First-principles data

Formula & Symmetry & System & Method & Remark & Result \\
\hline
orthorhombic Fe₄Co₄PtNi & Amm2, No. 38 & - & DFT (LDA) & - & mean density of states in a window of roughly ±0.2 eV centred on E_F 1.261 states/eV per atom; near-E_F spin polarization -18.91 %; maximum local spin moment 2.605 μB \\
rhombohedral IrCu & R-3m, No. 166 & - & PBEsol+SOC & - & mean density of states in a window of roughly ±0.2 eV centred on E_F 1.059 states/eV per atom \\
CrNiP & Pnma & (001) surface, 10.0 Å film & DFT-HSE06 & not the ground state & mean density of states in a window of roughly ±0.2 eV centred on E_F 0.170 states/eV per atom; near-E_F spin polarization 54.86 %; maximum local spin moment 3.425 μB \\
orthorhombic IrCu₄ & Immm, No. 71 & - & DFT-PBEsol & - & mean density of states in a window of roughly ±0.2 eV centred on E_F 0.594 states/eV per atom \\
tetragonal Li₂NaZnF₆ & I4/m, No. 87 & - & DFT-PBEsol & doubtful: the average over energy may be far from the value at the Fermi level itself, and can even change the other way & mean density of states in a window of roughly ±0.2 eV centred on E_F 0.861 states/eV per atom \\
trigonal PdAu₂In₂ & P-3m1, No. 164 & - & SCAN+rVV10 & - & mean density of states in a window of roughly ±0.2 eV centred on E_F 0.358 states/eV per atom \\
MgAuIn & - & (110) film, about 9 Å thick, with Cu for the outermost Au & DFT-PBEsol & - & mean density of states in a window of roughly ±0.2 eV centred on E_F 0.375 states/eV per atom \\
orthorhombic MnFe₂ & Cmcm, No. 63 & +2.4% biaxial strain in the (100) plane, other dimensions held & mBEEF & - & mean density of states in a window of roughly ±0.2 eV centred on E_F 1.248 states/eV per atom \\
tetragonal NbIr₈ & I4/mmm, No. 139 & - & vdW-DF-C09 & - & mean density of states in a window of roughly ±0.2 eV centred on E_F 0.878 states/eV per atom \\
tetragonal Y₄Zn₄AlPb & P4/m, No. 83 & -0.8% biaxial strain in the (100) plane & DFT-PBEsol & - & mean density of states in a window of roughly ±0.2 eV centred on E_F 0.675 states/eV per atom; strain energy 1.240 meV per atom; average in-plane stress (σ_xx + σ_yy)/2 (tensile > 0) -1.151 GPa \\
LiSi & P3m1 & - & DFT (LDA) & - & mean density of states in a window of roughly ±0.2 eV centred on E_F 0.110 states/eV per atom \\
VTa2Nb2 & C2/m & - & optB88-vdW & - & mean density of states in a window of roughly ±0.2 eV centred on E_F 1.569 states/eV per atom \\